Simulation summary

HSE06 under pressure (with r2SCAN's cells and pressures) gives the cesium rubidium oxide CsRbO in Pnma, no. 62 a HSE06 gap's slope with the logarithm of the volume of -4.09 eV and a least direct HSE06 gap's slope with the logarithm of the volume of -3.70 eV. HSE06 under pressure (with r2SCAN's cells and pressures) predicts that Rb2AgIrBr6 in Fm-3m has a HSE06 gap's slope with the logarithm of the volume of -0.06 eV and a least direct HSE06 gap's slope with the logarithm of the volume of -0.06 eV. HSE06 under pressure (with r2SCAN+rVV10's cells and pressures) predicts that Cs2NiI4 in P4/mmm has a HSE06 gap's slope with the logarithm of the volume of 2.05 eV and a least direct HSE06 gap's slope with the logarithm of the volume of -0.27 eV. HSE06, on r2SCAN's cells predicts that Cs5Au3TeO3 in P-3m1, no. 164 has a HSE06 gap's slope with the logarithm of the volume of 0.59 eV and a HSE06 gap's slope with pressure of -42.2 meV per GPa.